Computed values

Calculations on Hf3Fe2CoPt6 (C2/m, monoclinic) with r²SCAN+rVV10 (remark: another spin order may be lower) yield a magnetic moment of 5.28 μB per formula unit. With r²SCAN+rVV10, we obtain for GeP (F-43m) a magnetic moment of 0.00 μB per formula unit. Calculations on ScCo3Al2 (P-3m1, trigonal) with DFT-PBE yield a magnetic moment of 0.00 μB per formula unit. With r²SCAN+rVV10, we obtain for TmCuSe2 (P3m1, trigonal) (remark: 4f moments left out) a magnetic moment of 0.00 μB per formula unit. Calculations on LiAuSe2 (C2/c, monoclinic) with r²SCAN+rVV10 yield a magnetic moment of 0.00 μB per formula unit. Calculations on VFeGaC (P63mc) with r²SCAN+rVV10 (remark: another spin order may be lower) yield a magnetic moment of 2.00 μB per formula unit. Calculations on Ag2CoFeF7 (Ima2, orthorhombic) with PBE+U (remark: another spin order may be lower) yield a magnetic moment of 2.00 μB per formula unit. With DFT-r2SCAN, we obtain for ZrNbPd6 (P4/mmm, tetragonal) a magnetic moment of 1.13 μB per formula unit. Calculations on tetragonal zircon BiVO4 (I4_1/amd, tetragonal) with r²SCANh yield a magnetic moment of 0.00 μB per formula unit. With DFT-r2SCAN, we obtain for Sr3Ag2Zn4Ga6 (I4/mmm, tetragonal) a magnetic moment of 0.00 μB per formula unit. With DFT-r2SCAN, we obtain for LaAg5In2 (P1) a magnetic moment of 0.00 μB per formula unit. Calculations on RuTa2O7 (P2_1/c, monoclinic) with r²SCAN+rVV10 yield a magnetic moment of 0.00 μB per formula unit. With DFT-r2SCAN, we obtain for Ra2NiPdH6 (I4mm, tetragonal) a magnetic moment of 0.00 μB per formula unit. Calculations on ZrRuCoGe (P4_2/mmc, tetragonal) with DFT-r2SCAN (remark: another spin order may be lower) yield a magnetic moment of 1.00 μB per formula unit. With DFT-r2SCAN, we obtain for YCuBi2 (P4/nmm, tetragonal) a magnetic moment of 0.00 μB per formula unit. With DFT-r2SCAN, we obtain for Sc7Zr2 (P-31m, trigonal) a magnetic moment of 0.00 μB per formula unit. Calculations on L21 TiMn2Al with r²SCAN-L (remark: doubtful) yield a magnetic moment of 2.96 μB per formula unit. Calculations on MgAl2GeN4 (I-42m, tetragonal) with DFT-HSE06 yield a magnetic moment of 0.00 μB per formula unit. Calculations on Zn2Al2O5 (P6_3/mmc, hexagonal) with DFT-r2SCAN yield a magnetic moment of 0.00 μB per formula unit. Calculations on FeCoPt2 (Cmmm) with PW91 yield a magnetic moment of 5.65 μB per formula unit. With DFT-PBEsol, we obtain for Mn2W (C2/m, monoclinic) (remark: another spin order may be lower) a magnetic moment of 2.29 μB per formula unit. Calculations on CeRu2Si2 (I4/mmm, tetragonal) with DFT (LDA) yield a magnetic moment of 0.00 μB per formula unit. With DFT-r2SCAN, we obtain for MnFe6Pd (P4/mmm, tetragonal) (remark: another spin order may be lower) a magnetic moment of 20.94 μB per formula unit. Calculations on Ti5MoN6 (P3_112, trigonal) with DFT-r2SCAN yield a magnetic moment of 0.00 μB per formula unit. With r²SCAN+rVV10, we obtain for CsPbClF2 (Cm, monoclinic) a magnetic moment of 0.00 μB per formula unit. With DFT-PBEsol, we obtain for Th31Zr (Pm-3m) a magnetic moment of 0.00 μB per formula unit. Calculations on Co3Ni4Pd (P2/m) with DFT-r2SCAN (remark: another spin order may be lower) yield a magnetic moment of 8.86 μB per formula unit. Calculations on Ba2CoNiTe4 (P4mm, tetragonal) with DFT-r2SCAN (remark: another spin order may be lower) yield a magnetic moment of 2.12 μB per formula unit. With DFT-r2SCAN, we obtain for Hf2Ge3Sb (Cmcm, orthorhombic) a magnetic moment of 0.00 μB per formula unit. With DFT-r2SCAN, we obtain for Gd3Pd (Pnma, orthorhombic) a magnetic moment of 23.99 μB per formula unit. With DFT-r2SCAN, we obtain for Bi2OsO6 (P-1) a magnetic moment of 0.00 μB per formula unit. Calculations on Sr2IrTaO6 (C2/m) with DFT-r2SCAN yield a magnetic moment of 0.00 μB per formula unit.